DFT results

compound; space group; functional; result
Ag₆Ga₈Zn; R3̄; r2SCAN; "interband ε2 at 3 eV 11; interband ε2 at 5 eV 3.3"
S₅Se₅Ti₄Zr; P3m1; optB88-vdW; density of states within about 0.4 eV of the Fermi energy 0.347 states/eV per atom